First-principles data

formula & symmetry & functional & remark & result \\
\hline
rock-salt SnTe & Fm-3m & rVV10+SOC & - & cell volume 269.4 Å³; number of formula units Z 4 \\
HfO4Zn2 & C2/m, no. 12 & r2SCAN+D3(BJ)-ATM & - & unit-cell volume 175.8 Å³; number of atoms in the cell 14 \\
BaO6SrZr2 & Imm2, no. 44 & PBE & - & unit cell volume 294.2 Å³; number of atoms in the cell 20; volume per atom 14.71 Å³ \\
Co10CuNi & Cm, no. 8 & EAM (force field) & - & cell volume V 268.0 Å³; number of formula units Z 2 \\
Ga2LaPdSi & Imm2, no. 44 & HSE06 & - & unit cell volume 189.6 Å³; number of formula units Z 2 \\
CuAu-type As2GaIn & - & SevenNet-l3i5 (machine-learned potential) & - & unit-cell volume 106.8 Å³; number of atoms in the cell 4 \\
GaPtV & P6_3/mmc, no. 194 & r²SCAN & not the ground state; doubtful & cell volume 85.97 Å³; number of formula units Z 2 \\
Ga2In3N5 & I4/mmm, no. 139 & SevenNet-0 (machine-learned potential) & - & unit cell volume (20 atoms) 239.7 Å³ \\
Cu2GaO4Sc & P-3m1, no. 164 & PBE & - & volume of the conventional unit cell 98.70 Å³; number of atoms in the cell 8 \\
Bi2NaO4Rb & C2, no. 5 & SevenNet-0+D3(BJ) (machine-learned potential) & doubtful: it relaxed to a cell whose proportions differ from the given one's by over 8% & volume of the conventional unit cell 305.7 Å³; number of atoms in the cell 16; volume per atom 19.11 Å³ \\
C12H8Cl3NO2S & P-1 & r2SCAN+rVV10 & - & volume of the unit cell (54 atoms) 653.4 Å³ \\
MoRu8 & I4/mmm, no. 139 & SevenNet-0 (machine-learned potential) & - & volume of the conventional unit cell 256.0 Å³; number of formula units Z 2 \\